BaCu4F12 [Im-3m] by DFT-r2SCAN -> wavelength (dip in reflectance) 630 nm, reflectance (dip in reflectance) 22 %
Ti2CoNi [P4/mmm, no. 123] by DFT-r2SCAN -> wavelength (dip in reflectance) 630 nm, reflectance (dip in reflectance) 39 %
CaCrAs2 [R-3m, no. 166] by DFT-r2SCAN -> wavelength (dip in reflectance) 720 nm, reflectance (dip in reflectance) 26 %
AcRh2Sn [R-3m, no. 166] by DFT-r2SCAN -> wavelength (dip in reflectance) 720 nm, reflectance (dip in reflectance) 48 %
BaSr2LaPt [P4/mmm, no. 123] by DFT-r2SCAN -> wavelength (dip in reflectance) 460 nm, reflectance (dip in reflectance) 44 %
NaCl-type rhodium monohydride by DFT-r2SCAN -> wavelength (dip in reflectance) 430 nm, reflectance (dip in reflectance) 46 %
Ca3Ag2Ge [P-3m1] by DFT-r2SCAN -> wavelength (dip in reflectance) 410 nm, reflectance (dip in reflectance) 45 %
Ca2NiIrN2 [P42/mnm, no. 136] by DFT-r2SCAN -> wavelength (dip in reflectance) 440 nm, reflectance (dip in reflectance) 34 %
Sr3Ca2Pt2 [C2/m, no. 12] by DFT-r2SCAN -> wavelength (dip in reflectance) 390 nm, reflectance (dip in reflectance) 28 %
MgPtAl4 [Cmcm, no. 63] by DFT-r2SCAN -> wavelength (dip in reflectance) 700 nm, reflectance (dip in reflectance) 66 %
TlBa2CuO5 [P4/mmm, no. 123] by DFT-r2SCAN -> wavelength (dip in reflectance) 520 nm, reflectance (dip in reflectance) 10 %
Ti9W4Co [P63/mmc, no. 194] by DFT-r2SCAN -> wavelength (dip in reflectance) 410 nm, reflectance (dip in reflectance) 51 %
Zr2TiNb [Fm-3m] by DFT-r2SCAN -> wavelength (dip in reflectance) 480 nm, reflectance (dip in reflectance) 42 %
lanthanum monogermanide [Cmcm, no. 63] by DFT-r2SCAN -> wavelength (dip in reflectance) 490 nm, reflectance (dip in reflectance) 42 %
NbRhGe [P-6m2, no. 187] by DFT-r2SCAN -> wavelength (dip in reflectance) 620 nm, reflectance (dip in reflectance) 53 %
LiLa4Cd3 [I4/mmm] by DFT-r2SCAN -> wavelength (dip in reflectance) 550 nm, reflectance (dip in reflectance) 52 %